Computed values

Formula, Symmetry, Case, Theory, Remark, Formation energy with Fermi level in mid gap [eV]
Ca5Al2P6, "Pbam, no. 55", "Si_{P}, site 4h at 0.01 0.41 0.5, in the growth that favours it most", r²SCAN with HSE06 band edges, -, 1.82
ZnGaAlO4, "Imma, no. 74", "Li_{Zn}, in the growth that favours it most", r²SCAN with HSE06 band edges, further charges may be stable, 0.58
H-lanthanum orthoborate, -, "Si_{B}, in the growth that favours it most", r²SCAN with HSE06 band edges, -, 1.15
LuBiO3, "C2/c, no. 15", "O_{i}, in the growth that favours it most", r²SCAN with HSE06 band edges, -, 0.92
LaCuOSe (lanthanum copper oxyselenide), "P4/nmm, no. 129", "Mg_{Cu}, in the growth that favours it most", r²SCAN with HSE06 band edges, further charges may be stable, 1.82
dolomite calcium magnesium dicarbonate, -, "Al_{Mg}, in the growth that favours it most", r²SCAN with HSE06 band edges, -, 0.62
monoclinic lithium nitridoborate, -, "v_{B}, in the growth that favours it most", r²SCAN with HSE06 band edges, further charges may be stable, 1.92
BaMg2Bi2, "P-3m1, no. 164", "v_{Mg}, in the growth that favours it most", r²SCAN+rVV10 with HSE06 band edges, further charges may be stable, 1.19
Ba3SnTeS4, Cmcm, "Sb on Sn's site, in the growth that favours it most", r²SCAN+rVV10 with HSE06 band edges, further charges may be stable, 1.07
C, Fd-3m, "Ag on C's site, in the growth that favours it most", r²SCAN with HSE06 band edges, -, 15.04
Ba2ZrTiO6, "Fm-3m, no. 225", "Zr_{Ti}, in the growth that favours it most", r²SCAN with HSE06 band edges, -, 0.19
Na3NdSc2Te6, "C2/m, no. 12", "Nd_{Sc}, in the growth that favours it most", r²SCAN+rVV10 with HSE06 band edges, -, 0.15